## Al1 C2 Ti3 [P6₃/mmc, hexagonal]
BEEF-vdW results
cell volume V: 152.9 Å³
number of atoms in the cell: 12

## Ge1 Rh2 Y3 [Cmcm, orthorhombic]
r²SCAN results
cell volume V (Z = 4): 522.2 Å³

## CuHgO2 [P3m1]
MACE-MPA-0 (machine-learned potential) results
unit cell volume: 58.09 Å³
number of atoms in the cell: 4

## SiSe2 [C2/m]
SOGGA results
unit cell volume: 359.7 Å³
number of formula units Z: 6

## Mn1 S2 [P4₂/nmc, tetragonal]
r2SCAN+rVV10 results
cell volume (Z = 2): 125.3 Å³
volume per atom: 20.89 Å³

## CdCSe3 [R-3c]
r²SCAN results
unit cell volume (hexagonal axes): 708.2 Å³
number of formula units Z: 6

## Ni4 Ti1 [R3̄m, rhombohedral]
HSE06 results
remark: doubtful: the cell isn't fully relaxed
volume of the conventional unit cell (hexagonal axes): 185.1 Å³
number of formula units Z: 3

## W2TeReO12 [Pmmm]
PET-OMAD-S (machine-learned potential) results
volume of the conventional unit cell (Z = 1): 225.4 Å³

## Cd2 Na6 O8 [P3m1, trigonal]
r2SCAN+rVV10 results
unit cell volume (16 atoms): 210.2 Å³
volume per atom: 13.14 Å³

## Cu2 O1 [Pn3̄m, cubic]
PBEsol results
volume of the unit cell: 75.20 Å³
number of formula units Z: 2
volume per atom: 12.53 Å³

## Ag1 In1 Se4 Si1 [I4̄, tetragonal]
HSE06 results
cell volume V: 390.3 Å³
number of formula units Z: 2

## C6 Si5 Sn1 [Cm, monoclinic]
GFN1-xTB (tight binding) results
unit-cell volume (24 atoms): 277.1 Å³